Simulation summary

[rev-vdW-DF2] Ba2Pt in P42/mnm: heat of formation = -0.67 eV per atom
[AM05] Li6ZnGa2 in C2/m (remark: doubtful: it includes the strain energy of another functional's geometry): heat of formation = -0.12 eV per atom
[GGA-PBE] HoRhPb in P-62m: heat of formation = -0.64 eV per atom
[r²SCAN] CaNb2O4 in Pbcm: heat of formation = -2.93 eV per atom
[r²SCAN] Ti2Ge3O10 in Cm: heat of formation = -2.40 eV per atom
[r²SCAN] HfZrPt2 in Amm2: heat of formation = -1.21 eV per atom
[DFT-LDA] Cd3ZnSeS3 in Pmm2: heat of formation = -0.68 eV per atom
[HSE] calcium fluosilicate in R-3m: heat of formation = -3.59 eV per atom; vs experiment: CaSiF6 (tetragonal): formation enthalpy = -2824 kJ/mol (298.15 K)
[GGA-PBE] Ca5Ag3 in I4/mcm: heat of formation = -0.29 eV per atom
[r²SCAN+U] Rb2TiVF6 in C2/m: heat of formation = -3.06 eV per atom
[r²SCANh] SrAlHO2 in Ima2: heat of formation = -2.49 eV per atom
[r²SCAN] KSrGeP2 in Fmmm: heat of formation = -0.71 eV per atom
[r²SCAN+rVV10] SrGa2Te4 in I-4: heat of formation = -0.82 eV per atom
[r²SCAN] KCrSe2 in I-42d: heat of formation = -0.94 eV per atom
[r²SCAN] KPtIO6 in P312: heat of formation = -0.78 eV per atom
[optB88-vdW] Ca3CTe in Pm-3m: heat of formation = -0.71 eV per atom
[GGA-PBEsol] Mo5NiGe2 in I4/mcm: heat of formation = -0.14 eV per atom
[r²SCAN+rVV10] cotunnite (PbCl2) in Pnma: heat of formation = -1.46 eV per atom; vs experiment: formation enthalpy = -359.6 kJ/mol (PbCl2 structure)
[r²SCAN+rVV10] Rb2CaMgBi2 in Pccm: heat of formation = -0.74 eV per atom
[GGA-PBE] Mg3S2 in R32: heat of formation = -0.64 eV per atom
[r²SCAN+rVV10] Cd3BeTe4 in P-43m: heat of formation = -0.47 eV per atom
[r²SCAN] strontium magnesium niobate in P-3c1: heat of formation = -3.22 eV per atom
[vdW-DF-cx] LiSmS2 in P-3m1: heat of formation = -1.83 eV per atom
[GGA-PBEsol] MgCuO2 in P-4m2: heat of formation = -1.52 eV per atom